1. Hf₃Zr₃RhSb₂ (hafnium zirconium rhodium antimonide) (P-62m): PET-MAD-S 1.6 (machine-learned potential) cell volume V 192.9 Å³, number of formula units Z 1
2. MgCu₂ZnO₄ (magnesium copper zinc oxide) (C2): r²SCAN cell volume 347.9 Å³, number of formula units Z 4, volume per atom 10.87 Å³
3. Na₃YV₂O₈ (sodium yttrium vanadium oxide) (P-3m1): r2SCAN+rVV10 unit-cell volume 199.6 Å³, number of formula units Z 1
4. Na₃Pa₂TiSe₆ (sodium protactinium titanium selenide) (C2/m): r²SCAN conventional cell volume 592.3 Å³, number of formula units Z 2
5. AgCdAlTe₃ (silver cadmium aluminum telluride) (Cm): r2SCAN+rVV10 conventional cell volume 380.5 Å³, number of atoms in the cell 12
6. Mo₂RuB₂ (molybdenum ruthenium boride) (P4/mbm): r²SCAN volume of the unit cell 111.0 Å³, number of atoms in the cell 10
7. Ga₅PAs₄ (R3m): PBEsol cell volume (hexagonal axes) 664.1 Å³, number of formula units Z 3
8. Rb₂ZnF₆ (rubidium zinc fluoride) (Fm-3m): r²SCAN cell volume V (Z = 4) 608.0 Å³